{"compound": "ordered Mg0.25Cd0.5Zn0.25O", "space_group": "R3m", "method": "r²SCAN+D4", "remark": "doubtful: it includes the strain energy of another functional's geometry", "formation energy [eV per atom]": -1.71}
{"compound": "Cu2LiS3SeV", "space_group": "Cm", "method": "r²SCAN+SOC", "formation energy [eV per atom]": -0.88}
{"compound": "TaAlSi (tantalum aluminum silicide)", "space_group": "P3212", "method": "r2SCAN meta-GGA", "formation energy [eV per atom]": -0.35}
{"compound": "Sc3Ru2Ga", "space_group": "P4/mmm", "method": "r2SCAN meta-GGA", "formation energy [eV per atom]": -0.70}
{"compound": "HfCo5P2 (hafnium cobalt phosphide)", "space_group": "Immm", "method": "r2SCAN meta-GGA", "formation energy [eV per atom]": -0.50}
{"compound": "MgNi2Al2 intermetallic", "space_group": "P4/mbm", "method": "r2SCAN meta-GGA", "formation energy [eV per atom]": -0.46}
{"compound": "As5In6P", "space_group": "P31m", "method": "DFT (PBEsol)", "formation energy [eV per atom]": -0.19}
{"compound": "HfRhPdSn intermetallic", "space_group": "F-43m", "method": "SevenNet-0 (machine-learned potential)", "formation energy [eV per atom]": -0.74}
{"compound": "TiTaMo2", "space_group": "Cmcm", "method": "rev-vdW-DF2", "remark": "doubtful: it includes the strain energy of another functional's geometry", "formation energy [eV per atom]": -0.11}
{"compound": "CuS3Se", "space_group": "P21", "method": "r²SCAN+rVV10", "formation energy [eV per atom]": 0.04}
{"compound": "BrClCsCu", "space_group": "Cmcm", "method": "r²SCAN+rVV10", "formation energy [eV per atom]": -1.35}
{"compound": "Sr2Pt3Sn4Ge (strontium platinum tin germanide)", "space_group": "P-4m2", "method": "r2SCAN meta-GGA", "formation energy [eV per atom]": -0.72}
{"compound": "MgCu7O8 (magnesium copper oxide)", "space_group": "Cm", "method": "r2SCAN meta-GGA", "formation energy [eV per atom]": -0.82}
{"compound": "σ-AlTa2", "space_group": "P42/mnm", "method": "HSEsol", "formation energy [eV per atom]": -0.32, "experiment": "formation enthalpy -34.2 kJ/mol (298 K, Knudsen effusion mass spectrometry)"}
{"compound": "Ag4ZrSe4 (silver zirconium selenide)", "space_group": "I-42m", "method": "HSEsol", "formation energy [eV per atom]": -0.60}
{"compound": "ordered Mg0.2Cd0.4Hg0.4Se", "space_group": "R3m", "method": "AM05", "formation energy [eV per atom]": -0.56}
{"compound": "SrRh2Ga3 intermetallic", "space_group": "P6/mmm", "method": "r2SCAN meta-GGA", "formation energy [eV per atom]": -0.63}
{"compound": "YRh2P (yttrium rhodium phosphide)", "space_group": "Cmcm", "method": "r2SCAN meta-GGA", "formation energy [eV per atom]": -1.18}
{"compound": "Zr3Au2In intermetallic", "space_group": "P4/mmm", "method": "OFR2", "formation energy [eV per atom]": -0.49}
{"compound": "Li2SnF6 (lithium hexafluorostannate)", "space_group": "P-31m", "method": "r2SCAN meta-GGA", "formation energy [eV per atom]": -2.99}
{"compound": "ScAg3In2 intermetallic", "space_group": "P-62m", "method": "r2SCAN meta-GGA", "formation energy [eV per atom]": -0.11}
{"compound": "Co2ThPaO8 (cobalt thorium protactinium oxide)", "space_group": "I-4m2", "method": "r²SCAN+U", "formation energy [eV per atom]": -2.58}
{"compound": "ordered Hf0.5Zr0.5As0.5P0.5", "space_group": "R3m", "method": "MS-B86bl", "formation energy [eV per atom]": -1.27}
{"compound": "Pb3S2Te", "space_group": "Immm", "method": "HSE06 hybrid DFT", "remark": "doubtful: it includes the strain energy of another functional's geometry", "formation energy [eV per atom]": -0.48}